Computed values

Q: What does DFT (r2SCAN) give for a (110)-oriented surface of orthorhombic Lu2Cu2O5 (space group Pna2_1) (top layer CuO, then a half-occupied layer of Lu, O and Lu)?
A: The outward relaxation of surface Cu atoms relative to the slab center is -0.46 Å and the outward relaxation of surface O atoms relative to the slab center is -0.17 Å.

Task: estimate the r2SCAN+rVV10 result for a (10-2)-oriented surface of monoclinic SnPO3F (tin(II) monofluorophosphate) (space group P2_1/c) (top layer F (out of OF), then O (out of OF) and O).
Answer: outward relaxation of surface F atoms relative to the slab center 0.02 Å